DFT results

We ran r²SCAN on Rb3SbTe4 in I-43m and found that its ρ is 4.25 g/cm^3, its energy above the lowest-energy combination of other phases is 20 meV/atom and its cohesive energy Ec is 2.56 eV atom⁻¹.
When LuAl(BO3)2 in R-3 is calculated with GGA-PBE, the ρ is 5.44 g/cm^3, the energy above the lowest-energy combination of other phases is 11 meV/atom and the cohesive energy Ec is 6.76 eV atom⁻¹.
We ran r²SCAN on Sr2CuFeN2 in P42/mnm and found that its ρ is 5.08 g/cm^3, its energy above the lowest-energy combination of other phases is 78 meV/atom and its cohesive energy Ec is 4.17 eV atom⁻¹.
When ZrTi2N in Cmmm is calculated with r²SCAN, the ρ is 5.51 g/cm^3, the energy above the lowest-energy combination of other phases is -14 meV/atom, the cohesive energy Ec is 6.07 eV atom⁻¹ and the Fermi-level density of states is 0.37 per eV per atom.
When Sc2Hf9N12 in R-3m is calculated with r²SCAN, the ρ is 11.45 g/cm^3, the cohesive energy Ec is 7.23 eV atom⁻¹ and the Fermi-level density of states is 0.214 per eV per atom.
We ran r²SCAN on Li2ZnTeS in P3m1 and found that its ρ is 3.90 g/cm^3 and its cohesive energy Ec is 3.05 eV atom⁻¹.
When RhBe in P213 is calculated with r²SCAN, the ρ is 8.44 g/cm^3, the energy above the lowest-energy combination of other phases is 218 meV/atom, the cohesive energy Ec is 5.03 eV atom⁻¹ and the Fermi-level density of states is 0.54 per eV per atom. Measurements on RhBe (Pm-3m) find a density of 9.036 g/cm³ (X-ray density).
We ran r²SCAN on CeMg2Hg in P4/nmm and found that its ρ is 6.42 g/cm^3, its cohesive energy Ec is 2.27 eV atom⁻¹ and its Fermi-level density of states is 0.50 per eV per atom.